Cs₂LiNdB₂O₆ [Pbcm] was studied in r²SCAN, where its 50 K vibrational entropy equals 38 J/(mol K), its 100 K vibrational entropy equals 102 J/(mol K), its 200 K vibrational entropy equals 204 J/(mol K), its 298 K vibrational entropy equals 282 J/(mol K), its 600 K vibrational entropy equals 449 J/(mol K) and its 1000 K vibrational entropy equals 589 J/(mol K).
Within r²SCAN, In3Ga2Sn3 [Immm] is found to have an energy above the convex hull of 131 meV atom⁻¹, a cohesion energy of 2.70 eV per atom, a total density of states (TDOS) at EF of 0.47 per eV per atom, a bare linear specific-heat coefficient γb of 8.96 mJ/(mol K²), a mass density of 7.07 g/cm^3 and a DFT+SOC formation energy of 0.134 eV per atom.
VHfSi [P4/nmm] was studied in r2SCAN, harmonic, where its upper-to-lower edge frequency ratio of the lowest phonon band gap (r2SCAN, 1 if no gap) equals 1.08, its ZPVE (r²SCAN) equals 45.6 meV atom⁻¹ and its r2SCAN vibrational entropy at 298 K equals 76.2 J/(mol K).
Within r²SCAN, WTa₄Ti [C2/m] is found to have an energy above the convex hull of 42 meV atom⁻¹, a cohesion energy of 7.41 eV per atom, a total density of states (TDOS) at EF of 1.13 per eV per atom, a bare linear specific-heat coefficient γb of 16.02 mJ/(mol K²), a mass density of 15.15 g/cm^3 and a DFT+SOC formation energy of 0.000 eV per atom.
Within PBEsol+DMFT, GaCoGe [P4/nmm] is found to have an electronic specific heat coefficient of 6.678 mJ/(mol K²).
Co₉MgLa₂ [R3m] was studied in r²SCAN, where its energy above the convex hull equals 100 meV atom⁻¹, its cohesion energy equals 4.28 eV per atom, its total density of states (TDOS) at EF equals 0.92 per eV per atom, its bare linear specific-heat coefficient γb equals 25.9 mJ/(mol K²) and its mass density equals 7.69 g/cm^3.
Mn₃TlS₆ [P-3m1] was studied in r2SCAN+rVV10, where its energy above the convex hull equals 21 meV atom⁻¹, its cohesion energy equals 3.87 eV per atom, its total density of states (TDOS) at EF equals 0.28 per eV per atom, its bare linear specific-heat coefficient γb equals 6.7 mJ/(mol K²), its mass density equals 4.90 g/cm^3 and its DFT+SOC formation energy equals -0.745 eV per atom.
Zn₄AgLa₂Ge₃ [P-4m2] was studied in r²SCAN, where its energy above the convex hull equals 26 meV atom⁻¹, its cohesion energy equals 3.34 eV per atom, its total density of states (TDOS) at EF equals 0.20 per eV per atom, its bare linear specific-heat coefficient γb equals 4.7 mJ/(mol K²) and its mass density equals 7.27 g/cm^3.
Within r²SCAN, Ru₅VTi₄ [P4/mmm] is found to have an energy above the convex hull of 13 meV atom⁻¹, a cohesion energy of 6.21 eV per atom, a total density of states (TDOS) at EF of 0.34 per eV per atom, a bare linear specific-heat coefficient γb of 8.1 mJ/(mol K²) and a mass density of 8.74 g/cm^3.
Cr₃ScMg₂Se₈ [R-3m] was studied in r²SCAN, where its constant-volume heat capacity at 50 K equals 88 J/(mol K), its constant-volume heat capacity at 100 K equals 206 J/(mol K), its constant-volume heat capacity at 200 K equals 298 J/(mol K), its constant-volume heat capacity at 298 K equals 325 J/(mol K), its constant-volume heat capacity at 600 K equals 343 J/(mol K) and its constant-volume heat capacity at 1000 K equals 347 J/(mol K).
Within r²SCAN, NiTb₃Ge₂ [Pnma] is found to have an energy above the convex hull of 0.0 meV atom⁻¹, a total density of states (TDOS) at EF of 0.39 per eV per atom, a bare linear specific-heat coefficient γb of 5.52 mJ/(mol K²), a mass density of 8.41 g/cm^3 and a total magnetization excluding 4f moments of 0.89 μB per formula unit.
La₄Te₃ [C2/m] was studied in r2SCAN+rVV10, where its energy above the convex hull equals 74 meV atom⁻¹, its cohesion energy equals 5.00 eV per atom, its total density of states (TDOS) at EF equals 0.63 per eV per atom, its bare linear specific-heat coefficient γb equals 10.43 mJ/(mol K²), its mass density equals 6.25 g/cm^3 and its DFT+SOC formation energy equals -1.503 eV per atom.
Au₃IrY₄ [P4/mmm] was studied in r²SCAN, where its energy above the convex hull equals 34 meV atom⁻¹, its cohesion energy equals 5.14 eV per atom, its total density of states (TDOS) at EF equals 0.59 per eV per atom, its bare linear specific-heat coefficient γb equals 11.12 mJ/(mol K²), its mass density equals 10.63 g/cm^3 and its DFT+SOC formation energy equals -0.916 eV per atom.
CrZnN₂ [I-42d] was studied in r²SCAN, where its energy above the convex hull equals 56 meV atom⁻¹, its cohesion energy equals 4.05 eV per atom, its total density of states (TDOS) at EF equals 0.10 per eV per atom, its bare linear specific-heat coefficient γb equals 0.96 mJ/(mol K²) and its mass density equals 5.39 g/cm^3.
Within PBEsol+DMFT, NbTaSi₃C₅ [P3m1] (under 6 GPa) is found to have an electronic specific heat coefficient of 10.39 mJ/(mol K²).
Within r²SCAN, Cr₂LiS₄ [Fd-3m] is found to have an energy above the convex hull of 59 meV atom⁻¹, a cohesion energy of 3.97 eV per atom, a total density of states (TDOS) at EF of 0.18 per eV per atom, a bare linear specific-heat coefficient γb of 3.01 mJ/(mol K²) and a mass density of 3.21 g/cm^3.
Ru₂WSi [P4/mmm] was studied in PBEsol+DMFT, where its electronic specific heat coefficient equals 5.388 mJ/(mol K²).
Pt₅TiSb [P4/mmm] was studied in r²SCAN, where its energy above the convex hull equals 13 meV atom⁻¹, its cohesion energy equals 5.75 eV per atom, its total density of states (TDOS) at EF equals 0.73 per eV per atom, its bare linear specific-heat coefficient γb equals 12.04 mJ/(mol K²), its mass density equals 16 g/cm^3 and its DFT+SOC formation energy equals -0.627 eV per atom.
Pd8P2Te [C2/m] was studied in r²SCAN, where its energy above the convex hull equals 51 meV atom⁻¹, its cohesion energy equals 4.22 eV per atom, its total density of states (TDOS) at EF equals 0.37 per eV per atom, its bare linear specific-heat coefficient γb equals 9.7 mJ/(mol K²), its mass density equals 10.14 g/cm^3 and its DFT+SOC formation energy equals -0.408 eV per atom.
Within r²SCAN, Ir₃RhTi₄ [I4/mmm] is found to have an energy above the convex hull of 21 meV atom⁻¹, a cohesion energy of 6.60 eV per atom, a total density of states (TDOS) at EF of 0.98 per eV per atom, a bare linear specific-heat coefficient γb of 18.40 mJ/(mol K²), a mass density of 12.19 g/cm^3 and a DFT+SOC formation energy of -0.900 eV per atom.
amorphous Ga61Si24In8Zn7 oxide was studied in r2SCAN+rVV10 (remark: a learned potential made the glass), where its vibrational entropy (300 K) equals 2.20 k_B per atom and its E_ZPE equals 78.9 meV atom⁻¹.
Within r2SCAN+rVV10, TcC₃O₃Cl [I-43m] is found to have a 50 K vibrational entropy of 23.2 J/(mol K), a 100 K vibrational entropy of 63.2 J/(mol K), a 200 K vibrational entropy of 128.0 J/(mol K), a 298 K vibrational entropy of 179.2 J/(mol K), a 600 K vibrational entropy of 287.2 J/(mol K) and a 1000 K vibrational entropy of 376.8 J/(mol K).
HgHo₂O₄ [C2/m] was studied in r²SCAN, where its constant-volume heat capacity at 50 K equals 36.4 J/(mol K), its constant-volume heat capacity at 100 K equals 73.5 J/(mol K), its constant-volume heat capacity at 200 K equals 121.1 J/(mol K), its constant-volume heat capacity at 298 K equals 143.5 J/(mol K), its constant-volume heat capacity at 600 K equals 165.2 J/(mol K) and its constant-volume heat capacity at 1000 K equals 170.8 J/(mol K).
MgRh2Bi2 [Pmmn] was studied in r²SCAN, where its energy above the convex hull equals 92 meV atom⁻¹, its cohesion energy equals 3.69 eV per atom, its total density of states (TDOS) at EF equals 0.45 per eV per atom, its bare linear specific-heat coefficient γb equals 5.35 mJ/(mol K²), its mass density equals 10.41 g/cm^3 and its DFT+SOC formation energy equals -0.199 eV per atom.
Sc2MgZr [R3m] was studied in r²SCAN, where its energy above the convex hull equals 68 meV atom⁻¹, its cohesion energy equals 3.83 eV per atom, its total density of states (TDOS) at EF equals 0.83 per eV per atom, its bare linear specific-heat coefficient γb equals 7.80 mJ/(mol K²) and its mass density equals 3.54 g/cm^3.
Within r²SCAN, W₇Ta [P4/mmm] is found to have a constant-volume heat capacity at 50 K of 45.6 J/(mol K), a constant-volume heat capacity at 100 K of 127.2 J/(mol K), a constant-volume heat capacity at 200 K of 176.8 J/(mol K), a constant-volume heat capacity at 298 K of 188.8 J/(mol K), a constant-volume heat capacity at 600 K of 196.8 J/(mol K) and a constant-volume heat capacity at 1000 K of 198.4 J/(mol K).
Within r²SCAN, CoGdGe [Pnma] is found to have an energy above the convex hull of 37 meV atom⁻¹, a cohesion energy of 4.79 eV per atom, a total density of states (TDOS) at EF of 0.48 per eV per atom, a bare linear specific-heat coefficient γb of 3.39 mJ/(mol K²) and a mass density of 8.75 g/cm^3.
Al₃Pd₂Rh [P-3m1] was studied in r²SCAN, where its energy above the convex hull equals 64 meV atom⁻¹, its cohesion energy equals 5.01 eV per atom, its total density of states (TDOS) at EF equals 0.42 per eV per atom, its bare linear specific-heat coefficient γb equals 5.94 mJ/(mol K²) and its mass density equals 7.90 g/cm^3.
PdNb₃Ti₂ [P-1] was studied in r²SCAN, where its energy above the convex hull equals 92 meV atom⁻¹, its cohesion energy equals 5.59 eV per atom, its total density of states (TDOS) at EF equals 0.89 per eV per atom, its bare linear specific-heat coefficient γb equals 12.60 mJ/(mol K²) and its mass density equals 7.85 g/cm^3.
Within r²SCAN, InAl4S7 [Pmn21] is found to have a constant-volume heat capacity at 50 K of 64 J/(mol K), a constant-volume heat capacity at 100 K of 133 J/(mol K), a constant-volume heat capacity at 200 K of 218 J/(mol K), a constant-volume heat capacity at 298 K of 256 J/(mol K), a constant-volume heat capacity at 600 K of 287 J/(mol K) and a constant-volume heat capacity at 1000 K of 295 J/(mol K).
Within r²SCAN, Tc₄ThGe₂ [Cmmm] is found to have an energy above the convex hull of 0.0 meV atom⁻¹, a cohesion energy of 6.01 eV per atom, a total density of states (TDOS) at EF of 0.52 per eV per atom, a bare linear specific-heat coefficient γb of 8.61 mJ/(mol K²), a mass density of 10.48 g/cm^3 and a DFT+SOC formation energy of -0.476 eV per atom.
Within r2SCAN+U, Ni₂ZnO₄ [I4₁/a] is found to have a constant-volume heat capacity at 50 K of 11.2 J/(mol K), a constant-volume heat capacity at 100 K of 42.7 J/(mol K), a constant-volume heat capacity at 200 K of 98.0 J/(mol K), a constant-volume heat capacity at 298 K of 129.5 J/(mol K), a constant-volume heat capacity at 600 K of 161.0 J/(mol K) and a constant-volume heat capacity at 1000 K of 169.4 J/(mol K).